At the EV93 level, magnesium pyrovanadate (space group No. 12) (-1.5% (100) biaxial strain, out-of-plane dimension fixed) shows a calculated band gap E<sub>g</sub> of 2.74 eV. According to r2SCAN, a Mn dopant on a Cr site (MnCr) in Cr<sub>2</sub>Hf<sub>2</sub>C<sub>3</sub> (space group No. 2) (1 of 10 replaced) (remark: doubtful: it includes the strain energy of another functional's geometry) has a substitution energy of -0.17 eV. At the r2SCAN level, CoAuSb<sub>2</sub> (space group No. 164) shows a spectral reflectance R(λ) at 450 nm of 51 %, a spectral reflectance R(λ) at 550 nm of 52 %, a spectral reflectance R(λ) at 633 nm of 56 % and a spectral reflectance R(λ) at 650 nm of 57 %. According to HSE06 + spin-orbit coupling, hole carriers in CaSnSeS (space group No. 25) has a thermopower at 300 K for a doping level of 1e+18 cm⁻³ of 239 uV/K, a thermopower at 300 K for a doping level of 1e+19 cm⁻³ of 97 uV/K and a thermopower at 300 K for a doping level of 1e+20 cm⁻³ of 35 uV/K.